Calculated properties

Within r2SCAN+rVV10, Ag4P3 (R-3) is found to have a volume of the unit cell (hexagonal axes, Z = 6) of 756.4 Å³.
C3H6ClN3O4 (Cmc21) was studied in r2SCAN+rVV10, where its cell volume equals 658.2 Å³, its number of atoms in the cell equals 68 and its volume per atom equals 9.680 Å³.
Within r2SCAN+rVV10, O6UV2 (P-31m) is found to have a volume of the conventional unit cell (Z = 1) of 102.3 Å³.
SrAg2Zn (R-3m) was studied in PET-OMat-S (machine-learned potential), where its unit cell volume (hexagonal axes) equals 298.2 Å³ and its number of atoms in the cell equals 12.
Within r2SCAN meta-GGA, AlAs5Ga4 (I-4m2) is found to have a conventional cell volume (20 atoms) of 455.6 Å³.
BiGeSe4 (P3) was studied in r2SCAN+rVV10, where its unit cell volume equals 1906 Å³, its number of formula units Z equals 12 and its volume per atom equals 26.47 Å³.
Within r2SCAN meta-GGA, Cs3O4Rb (C2) is found to have a unit cell volume of 403.7 Å³ and a number of formula units Z of 2.
B2Fe2Ta (P2_1/m) was studied in r2SCAN meta-GGA, where its volume of the conventional unit cell equals 99.20 Å³ and its number of formula units Z equals 2.
AlLuO6Te (P312) was studied in HSE06 hybrid DFT, where its cell volume V (9 atoms) equals 103.8 Å³ and its volume per atom equals 11.53 Å³.
Within PET-OMat-S (machine-learned potential), BiMn2O6Sc (R3) is found to have a conventional cell volume (hexagonal axes, Z = 3) of 366.2 Å³.
BeCd2Se4Zn (Pm) was studied in PET-MAD-S 1.6 (machine-learned potential), where its cell volume equals 193.2 Å³ and its number of formula units Z equals 1.
Nb3Sb (Pm-3n) was studied in DFT-LDA, where its unit cell volume equals 142.2 Å³ and its number of formula units Z equals 2.
Within DFT (PBEsol), As2Ba3OZn (P4/mmm) is found to have a volume of the conventional unit cell (Z = 1) of 225.4 Å³.
Within SevenNet-l3i5 (machine-learned potential), Co3Si (Pm-3m) is found to have a conventional cell volume (Z = 1) of 42.26 Å³.
Within LAK, Ag4In6K (P-6m2) is found to have a volume of the conventional unit cell of 292.1 Å³ and a number of formula units Z of 1.
Within HSE06 hybrid DFT, CoGe2IrSi2 (R-3m) is found to have a volume of the unit cell (hexagonal axes) of 264.0 Å³ and a number of atoms in the cell of 18.